Computed values

We ran r2SCAN meta-GGA on Sr2Rh2P (space group C2/c) and found that its unscreened free-electron (Drude) plasma energy is 1.67 eV, its minimum unscreened plasma energy over polarizations is 0.96 eV, its lowest volume plasmon energy E_p is 11.46 eV, its solar-weighted absorptance of an optically thick sample is 49 %, its daylight transmission at 10 nm thickness is 30 % and its hyperbolic bandwidth is 0.00 eV.

We ran r2SCAN meta-GGA on hexagonal LaCu4Ga6 (space group No. 187) and found that its unscreened free-electron (Drude) plasma energy is 4.96 eV, its minimum unscreened plasma energy over polarizations is 4.63 eV, its lowest volume plasmon energy E_p is 13.64 eV, its localised surface plasmon Q factor (−ε_1/ε_2) for 633 nm light is 0.58, its solar-weighted absorptance of an optically thick sample is 28 % and its daylight transmission at 10 nm thickness is 16 %.

When hexagonal CaMn6Ge6 (space group No. 191) is calculated with r2SCAN meta-GGA, the unscreened free-electron (Drude) plasma energy is 3.27 eV, the minimum unscreened plasma energy over polarizations is 2.97 eV, the lowest volume plasmon energy E_p is 17.45 eV, the solar-weighted absorptance of an optically thick sample is 47 %, the daylight transmission at 10 nm thickness is 23 % and the hyperbolic bandwidth is 0.00 eV.

When Nb6C2N (space group P-3m1) is calculated with r2SCAN meta-GGA, the unscreened free-electron (Drude) plasma energy is 2.38 eV, the minimum unscreened plasma energy over polarizations is 1.94 eV, the lowest volume plasmon energy E_p is 20.88 eV, the solar-weighted absorptance of an optically thick sample is 42 %, the daylight transmission at 10 nm thickness is 19 % and the hyperbolic bandwidth is 0.00 eV.

We ran r2SCAN meta-GGA on cubic ScPtZnIn (space group No. 216) and found that its unscreened free-electron (Drude) plasma energy is 4.74 eV, its lowest volume plasmon energy E_p is 12.84 eV, its localised surface plasmon Q factor (−ε_1/ε_2) for 633 nm light is 0.31, its solar-weighted absorptance of an optically thick sample is 42 %, its daylight transmission at 10 nm thickness is 31 % and its mean imaginary dielectric constant ε₂ due to interband transitions at wavelengths of 800 to 2500 nm is 29.

When tetragonal LaZn2GaGe (space group No. 129) is calculated with r2SCAN meta-GGA, the unscreened free-electron (Drude) plasma energy is 3.30 eV, the minimum unscreened plasma energy over polarizations is 1.93 eV, the lowest volume plasmon energy E_p is 13.44 eV, the solar-weighted absorptance of an optically thick sample is 41 %, the daylight transmission at 10 nm thickness is 18 % and the hyperbolic bandwidth is 0.00 eV.

When SrCdInGa2 (space group I-4m2) is calculated with r2SCAN meta-GGA, the unscreened free-electron (Drude) plasma energy is 4.78 eV, the minimum unscreened plasma energy over polarizations is 3.65 eV, the lowest volume plasmon energy E_p is 11.51 eV, the solar-weighted absorptance of an optically thick sample is 41 %, the daylight transmission at 10 nm thickness is 15 % and the hyperbolic bandwidth is 0.06 eV.

We ran r2SCAN meta-GGA on CaBe2Ge2-type PrNi2As2 and found that its unscreened free-electron (Drude) plasma energy is 3.93 eV, its minimum unscreened plasma energy over polarizations is 3.17 eV, its lowest volume plasmon energy E_p is 17.06 eV, its solar-weighted absorptance of an optically thick sample is 45 %, its daylight transmission at 10 nm thickness is 26 % and its hyperbolic bandwidth is 0.00 eV.

When monoclinic Sc8IrPd2 (space group No. 12) is calculated with r2SCAN meta-GGA, the unscreened free-electron (Drude) plasma energy is 1.71 eV, the minimum unscreened plasma energy over polarizations is 1.38 eV, the lowest volume plasmon energy E_p is 12.71 eV, the solar-weighted absorptance of an optically thick sample is 49 %, the daylight transmission at 10 nm thickness is 31 % and the hyperbolic bandwidth is 0.00 eV.

We ran r2SCAN meta-GGA on cubic EuSn3 (space group No. 221) and found that its unscreened free-electron (Drude) plasma energy is 4.41 eV, its minimum unscreened plasma energy over polarizations is 4.18 eV, its lowest volume plasmon energy E_p is 13.79 eV, its localised surface plasmon Q factor (−ε_1/ε_2) for 633 nm light is 0.94, its solar-weighted absorptance of an optically thick sample is 22 % and its daylight transmission at 10 nm thickness is 16 %.

When Mg7Sb (space group Fm-3m) is calculated with r2SCAN meta-GGA, the unscreened free-electron (Drude) plasma energy is 5.61 eV, the lowest volume plasmon energy E_p is 11.97 eV, the localised surface plasmon Q factor (−ε_1/ε_2) for 633 nm light is 0.49, the solar-weighted absorptance of an optically thick sample is 24 %, the daylight transmission at 10 nm thickness is 12 % and the mean imaginary dielectric constant ε₂ due to interband transitions at wavelengths of 800 to 2500 nm is 54.

We ran r2SCAN meta-GGA on cubic NaCeRhH6 (space group No. 216) and found that its unscreened free-electron (Drude) plasma energy is 2.16 eV, its minimum unscreened plasma energy over polarizations is 1.95 eV, its lowest volume plasmon energy E_p is 7.51 eV, its solar-weighted absorptance of an optically thick sample is 74 %, its daylight transmission at 10 nm thickness is 76 % and its mean imaginary dielectric constant ε₂ due to interband transitions at wavelengths of 800 to 2500 nm is 6.9.